First-principles data

According to r²SCAN+U+rVV10 shifted to the HSE06 gap, monoclinic CuMn$_{5}$Cl$_{12}$ (C2/m) has a calculated offset of the absorption onset above the band gap of 0.08 eV, a threshold energy for direct absorption of 10 per micrometer of 7.04 eV, an optical absorption coefficient for vertical transitions at a wavelength of 589 nm of 0.90 per μm and an ideal solar cell efficiency for a 0.5 μm thick absorber with direct absorption only of 16.3 %.
At the r²SCAN shifted to the HSE06 gap level, orthorhombic Au$_{2}$S (Cmcm) shows a calculated offset of the absorption onset above the band gap of 0.18 eV, a threshold energy for direct absorption of 10 per micrometer of 2.20 eV, an optical absorption coefficient for vertical transitions at a wavelength of 589 nm of 9.0 per μm and an ideal solar cell efficiency for a 0.5 μm thick absorber with direct absorption only of 25.6 %.
At the r²SCAN shifted to the HSE06 gap level, triclinic Bi$_{4}$MgO$_{8}$ (P$\bar{1}$) shows a calculated offset of the absorption onset above the band gap of 0.18 eV, a threshold energy for direct absorption of 10 per micrometer of 2.26 eV, an optical absorption coefficient for vertical transitions at a wavelength of 589 nm of 4.4 per μm and an ideal solar cell efficiency for a 0.5 μm thick absorber with direct absorption only of 22.1 %.
According to r²SCAN+U shifted to the HSE06 gap, triclinic MgCoFe$_{2}$Ti$_{3}$(PO$_{4}$)$_{6}$ (P1) has a calculated offset of the absorption onset above the band gap of 0.00 eV, a threshold energy for direct absorption of 10 per micrometer of 1.55 eV, an optical absorption coefficient for vertical transitions at a wavelength of 589 nm of 0.83 per μm and an ideal solar cell efficiency for a 0.5 μm thick absorber with direct absorption only of 12.1 %.
At the r²SCAN+rVV10 shifted to the HSE06 gap level, triclinic TlSeS$_{2}$ (P1) shows a calculated offset of the absorption onset above the band gap of 0.63 eV, a threshold energy for direct absorption of 10 per micrometer of 2.08 eV, an optical absorption coefficient for vertical transitions at a wavelength of 589 nm of 11 per μm and an ideal solar cell efficiency for a 0.5 μm thick absorber with direct absorption only of 15.6 %.
According to r²SCAN+rVV10 shifted to the HSE06 gap, trigonal NaYPuBr$_{6}$ (P$\bar{3}$1c) has a calculated offset of the absorption onset above the band gap of 0.07 eV, a threshold energy for direct absorption of 10 per micrometer of 1.65 eV, an optical absorption coefficient for vertical transitions at a wavelength of 589 nm of 6.7 per μm and an ideal solar cell efficiency for a 0.5 μm thick absorber with direct absorption only of 30.0 %.
According to r²SCAN shifted to the HSE06 gap, orthorhombic BiAuO$_{3}$ (Pbcm) has a calculated offset of the absorption onset above the band gap of 0.38 eV, a threshold energy for direct absorption of 10 per micrometer of 3.12 eV, an optical absorption coefficient for vertical transitions at a wavelength of 589 nm of 0.00 per μm and an ideal solar cell efficiency for a 0.5 μm thick absorber with direct absorption only of 12.7 %.
At the r²SCAN+rVV10 shifted to the HSE06 gap level, orthorhombic LaAgSnSe$_{3}$ (Cmcm) shows a calculated offset of the absorption onset above the band gap of 0.52 eV, a threshold energy for direct absorption of 10 per micrometer of 2.42 eV, an optical absorption coefficient for vertical transitions at a wavelength of 589 nm of 0.00 per μm and an ideal solar cell efficiency for a 0.5 μm thick absorber with direct absorption only of 13.4 %.
According to r²SCAN+rVV10 shifted to the HSE06 gap, trigonal PbPaUS$_{6}$ (P$\bar{3}$1c) has a calculated offset of the absorption onset above the band gap of 0.15 eV, a threshold energy for direct absorption of 10 per micrometer of 2.22 eV, an optical absorption coefficient for vertical transitions at a wavelength of 589 nm of 4.3 per μm and an ideal solar cell efficiency for a 0.5 μm thick absorber with direct absorption only of 27.1 %.
According to r²SCAN+rVV10 shifted to the HSE06 gap, monoclinic Nd$_{2}$Br$_{5}$ (P2$_{1}$/m) (remark: 4f levels left out) has a calculated offset of the absorption onset above the band gap of 0.21 eV, a threshold energy for direct absorption of 10 per micrometer of 1.90 eV, an optical absorption coefficient for vertical transitions at a wavelength of 589 nm of 15 per μm and an ideal solar cell efficiency for a 0.5 μm thick absorber with direct absorption only of 23.2 %.
According to r²SCAN+rVV10 shifted to the HSE06 gap, Tl2Cu2SnBr6 (C2/m) has a calculated offset of the absorption onset above the band gap of 0.11 eV, a threshold energy for direct absorption of 10 per micrometer of 3.07 eV, an optical absorption coefficient for vertical transitions at a wavelength of 589 nm of 0.00 per μm and an ideal solar cell efficiency for a 0.5 μm thick absorber with direct absorption only of 10.1 %.
According to r²SCAN shifted to the HSE06 gap, rhombohedral FeSc$_{7}$Cl$_{12}$ (R$\bar{3}$) has a calculated offset of the absorption onset above the band gap of 0.03 eV, an optical absorption coefficient for vertical transitions at a wavelength of 589 nm of 8.7 per μm and an ideal solar cell efficiency for a 0.5 μm thick absorber with direct absorption only of 11.1 %.